[the study of doping limits (r2SCAN, against HSE06's band edges)] ordered In1.5Ga0.5O3 (No. 206): p-type doping limit above the valence-band top = 1.01 eV, n-type doping limit below the conduction-band bottom = -1.63 eV, lower doping limit = -1.63 eV